First-principles data

Task: estimate the DFT-r2SCAN result for Pd2Pt2Y7 (Imm2).
Answer: average atomic basin volume of yttrium from Bader analysis 18.9 Å³, average atomic basin volume of palladium from Bader analysis 35.7 Å³ and average atomic basin volume of platinum from Bader analysis 38.9 Å³

Task: estimate the DFT-r2SCAN result for AlAu6Cu2 (Fmmm).
Answer: average atomic basin volume of copper from Bader analysis 10.9 Å³, average atomic basin volume of gold from Bader analysis 19.2 Å³ and average atomic basin volume of aluminum from Bader analysis 5.9 Å³

Q: What does DFT-r2SCAN give for Cu2Ni2Rh (C2/m)?
A: The average atomic basin volume of nickel from Bader analysis is 10.9 Å³, the average atomic basin volume of rhodium from Bader analysis is 14.9 Å³ and the average atomic basin volume of copper from Bader analysis is 10.8 Å³.

Q: What does DFT-r2SCAN give for La2O3Y (P-3m1)?
A: The average atomic basin volume of lanthanum from Bader analysis is 21.7 Å³, the average atomic basin volume of yttrium from Bader analysis is 13.3 Å³ and the average atomic basin volume of oxygen from Bader analysis is 13.0 Å³.

Q: What does DFT-r2SCAN give for Sc4TiPd5 (P4/mmm)?
A: The average atomic basin volume of scandium from Bader analysis is 10.9 Å³, the average atomic basin volume of titanium from Bader analysis is 10.8 Å³ and the average atomic basin volume of palladium from Bader analysis is 24.1 Å³.

Q: What does DFT-r2SCAN give for CaBi(AsO4)2 (I-4)?
A: The average atomic basin volume of calcium from Bader analysis is 11.1 Å³, the average atomic basin volume of bismuth from Bader analysis is 14.9 Å³, the average atomic basin volume of arsenic from Bader analysis is 7.0 Å³ and the average atomic basin volume of oxygen from Bader analysis is 13.0 Å³.

Q: What does DFT-r2SCAN give for Bi3Sb3Zr10 (P-62m)?
A: The average atomic basin volume of zirconium from Bader analysis is 18.6 Å³, the average atomic basin volume of bismuth from Bader analysis is 30.9 Å³ and the average atomic basin volume of antimony from Bader analysis is 30.9 Å³.

Q: What does DFT-r2SCAN give for Ag2AlCa3 (P4/mmm)?
A: The average atomic basin volume of calcium from Bader analysis is 15.1 Å³, the average atomic basin volume of silver from Bader analysis is 34.4 Å³ and the average atomic basin volume of aluminum from Bader analysis is 37.4 Å³.

Task: estimate the DFT-r2SCAN result for O3Sc2 (R-3c).
Answer: average atomic basin volume of scandium from Bader analysis 8.5 Å³ and average atomic basin volume of oxygen from Bader analysis 13.8 Å³

Task: estimate the r2SCAN+rVV10 result for La2Se3Sr (Immm).
Answer: average atomic basin volume of strontium from Bader analysis 18.9 Å³, average atomic basin volume of lanthanum from Bader analysis 23.8 Å³ and average atomic basin volume of selenium from Bader analysis 35.1 Å³

Task: estimate the DFT-r2SCAN result for Ba3In4Mg2 (C2/m).
Answer: average atomic basin volume of barium from Bader analysis 31.7 Å³, average atomic basin volume of magnesium from Bader analysis 13.5 Å³ and average atomic basin volume of indium from Bader analysis 47.7 Å³

Task: estimate the r2SCAN+U result for inverse spinel CuFe2O4 (Imma).
Answer: average atomic basin volume of copper from Bader analysis 8.8 Å³, average atomic basin volume of iron from Bader analysis 8.5 Å³ and average atomic basin volume of oxygen from Bader analysis 12.1 Å³

Task: estimate the r2SCAN+U result for FeLaO6SnSr (Pc).
Answer: average atomic basin volume of strontium from Bader analysis 15.7 Å³, average atomic basin volume of lanthanum from Bader analysis 17.9 Å³, average atomic basin volume of iron from Bader analysis 7.5 Å³, average atomic basin volume of tin from Bader analysis 9.5 Å³ and average atomic basin volume of oxygen from Bader analysis 12.9 Å³

Task: estimate the r2SCAN+U result for Cl6NaNpRb (P-31c).
Answer: average atomic basin volume of rubidium from Bader analysis 29.6 Å³, average atomic basin volume of sodium from Bader analysis 9.3 Å³, average atomic basin volume of neptunium from Bader analysis 18.4 Å³ and average atomic basin volume of chlorine from Bader analysis 36.7 Å³

Task: estimate the DFT-r2SCAN result for Ce2AgO2S2 (P-3m1).
Answer: average atomic basin volume of silver from Bader analysis 29.9 Å³, average atomic basin volume of cerium from Bader analysis 17.5 Å³, average atomic basin volume of oxygen from Bader analysis 13.9 Å³ and average atomic basin volume of sulfur from Bader analysis 28.9 Å³

Task: estimate the DFT-r2SCAN result for FePdSi (P4/nmm).
Answer: average atomic basin volume of iron from Bader analysis 10.8 Å³, average atomic basin volume of palladium from Bader analysis 16.3 Å³ and average atomic basin volume of silicon from Bader analysis 11.9 Å³

Task: estimate the DFT-r2SCAN result for CuPd4Ti5 (Pmmm).
Answer: average atomic basin volume of titanium from Bader analysis 10.9 Å³, average atomic basin volume of palladium from Bader analysis 20.1 Å³ and average atomic basin volume of copper from Bader analysis 16.4 Å³

Q: What does DFT-r2SCAN give for CuMgPuSe3 (P2_1/m)?
A: The average atomic basin volume of copper from Bader analysis is 12.7 Å³, the average atomic basin volume of magnesium from Bader analysis is 6.1 Å³, the average atomic basin volume of plutonium from Bader analysis is 21.3 Å³ and the average atomic basin volume of selenium from Bader analysis is 31.0 Å³.

Q: What does DFT-r2SCAN give for SrMg2ReN4 (Pmn21)?
A: The average atomic basin volume of strontium from Bader analysis is 17.9 Å³, the average atomic basin volume of magnesium from Bader analysis is 5.6 Å³, the average atomic basin volume of rhenium from Bader analysis is 13.8 Å³ and the average atomic basin volume of nitrogen from Bader analysis is 18.6 Å³.

Task: estimate the r2SCAN+rVV10 result for Br4HgRa (I4_1/amd).
Answer: average atomic basin volume of radium from Bader analysis 31.6 Å³, average atomic basin volume of mercury from Bader analysis 26.1 Å³ and average atomic basin volume of bromine from Bader analysis 41.8 Å³

Task: estimate the r2SCAN+rVV10 result for LiRbSb2Se4 (Cmcm).
Answer: average atomic basin volume of rubidium from Bader analysis 27.1 Å³, average atomic basin volume of lithium from Bader analysis 3.5 Å³, average atomic basin volume of antimony from Bader analysis 22.9 Å³ and average atomic basin volume of selenium from Bader analysis 34.7 Å³

Q: What does r2SCAN+rVV10 give for CsI6K2La (R3)?
A: The average atomic basin volume of cesium from Bader analysis is 41.3 Å³, the average atomic basin volume of potassium from Bader analysis is 23.0 Å³, the average atomic basin volume of lanthanum from Bader analysis is 23.5 Å³ and the average atomic basin volume of iodine from Bader analysis is 59.7 Å³.

Q: What does DFT-r2SCAN give for La3In5 (Cmcm)?
A: The average atomic basin volume of lanthanum from Bader analysis is 25.8 Å³ and the average atomic basin volume of indium from Bader analysis is 31.9 Å³.

Task: estimate the r2SCAN+rVV10 result for C5H8BrCuF2NO2 (P2_1/m).
Answer: average atomic basin volume of fluorine from Bader analysis 14.5 Å³